Calculated properties

crystal & space group & theory & cell volume (Z = 1) [Å³] \\
\hline
triclinic Sr4Mg4ZnCo3(PO4)8 & P1, No. 1 & r2SCAN+U & 612.0 \\